At the Boltzmann equation in r2SCAN, with Ag's mass set to 63.5 level, kesterite Ag2ZnGeS4 in I-4 (temperature: 300, mass of: Ag, mass: 63.5) shows a share of κ_lat due to interband phonon tunnelling at 300 K (r2SCAN, Boltzmann equation, mass substitution on one element) of 15.70 %, a 4-phonon to total scattering rate ratio τ_4ph⁻¹/τ_tot⁻¹ for heat-carrying modes with one element's mass rescaled (phonon BTE, r2SCAN, 300 K) of 32.1 %, a phonon MFP at 50% κ_L accumulation at 300 K from the r2SCAN BTE with the atomic mass of one element modified of 10.3 nm, a lattice thermal conductivity along the a axis at 300 K from the Boltzmann transport equation in r2SCAN with the atomic mass of one element changed of 1.02 W/m-K, a phonon thermal conductivity along the b axis at T = 300 K from r²SCAN Boltzmann transport calculations with the mass of one atomic species modified of 1.02 W/m-K and a lattice thermal conductivity along the c axis at 300 K (BTE, r2SCAN, one element's mass modified) of 0.90 W/m-K.

At the Boltzmann equation in r2SCAN, with Be's mass set to 79 level, the magnesium beryllium selenide MgBe₂Se₃ in Cc (temperature: 300, mass of: Be, mass: 79.0) shows a share of κ_lat due to interband phonon tunnelling at 300 K (r2SCAN, Boltzmann equation, mass substitution on one element) of 1.75 %, a 4-phonon to total scattering rate ratio τ_4ph⁻¹/τ_tot⁻¹ for heat-carrying modes with one element's mass rescaled (phonon BTE, r2SCAN, 300 K) of 6.1 %, a phonon MFP at 50% κ_L accumulation at 300 K from the r2SCAN BTE with the atomic mass of one element modified of 93.3 nm, a lattice thermal conductivity along the a axis at 300 K from the Boltzmann transport equation in r2SCAN with the atomic mass of one element changed of 10.28 W/m-K, a phonon thermal conductivity along the b axis at T = 300 K from r²SCAN Boltzmann transport calculations with the mass of one atomic species modified of 10.17 W/m-K and a lattice thermal conductivity along the c axis at 300 K (BTE, r2SCAN, one element's mass modified) of 10.23 W/m-K.

At the Boltzmann equation in r2SCAN+rVV10, with Nb's mass set to 121.8 level, ilmenite-type NaNbO₃ (temperature: 300, grain: 20, mass of: Nb, mass: 121.8) shows a share of κ_lat due to interband phonon tunnelling at 300 K (r2SCAN, Boltzmann equation, mass substitution on one element) of 6.33 %, a 4-phonon to total scattering rate ratio τ_4ph⁻¹/τ_tot⁻¹ for heat-carrying modes with one element's mass rescaled (phonon BTE, r2SCAN, 300 K) of 6.4 %, a phonon MFP at 50% κ_L accumulation at 300 K from the r2SCAN BTE with the atomic mass of one element modified of 27.8 nm, a lattice thermal conductivity along the a axis at 300 K from the Boltzmann transport equation in r2SCAN with the atomic mass of one element changed of 6.50 W/m-K, a phonon thermal conductivity along the b axis at T = 300 K from r²SCAN Boltzmann transport calculations with the mass of one atomic species modified of 6.50 W/m-K and a lattice thermal conductivity along the c axis at 300 K (BTE, r2SCAN, one element's mass modified) of 3.28 W/m-K.

At the Boltzmann equation in r2SCAN, with Hf's mass set to 28 level, HfSi2O6 in P42/mnm (temperature: 300, grain: 20, mass of: Hf, mass: 28.0) shows a share of κ_lat due to interband phonon tunnelling at 300 K (r2SCAN, Boltzmann equation, mass substitution on one element) of 12.25 %, a 4-phonon to total scattering rate ratio τ_4ph⁻¹/τ_tot⁻¹ for heat-carrying modes with one element's mass rescaled (phonon BTE, r2SCAN, 300 K) of 3.5 %, a phonon MFP at 50% κ_L accumulation at 300 K from the r2SCAN BTE with the atomic mass of one element modified of 9.5 nm, a lattice thermal conductivity along the a axis at 300 K from the Boltzmann transport equation in r2SCAN with the atomic mass of one element changed of 10.00 W/m-K, a phonon thermal conductivity along the b axis at T = 300 K from r²SCAN Boltzmann transport calculations with the mass of one atomic species modified of 10.00 W/m-K and a lattice thermal conductivity along the c axis at 300 K (BTE, r2SCAN, one element's mass modified) of 13.72 W/m-K.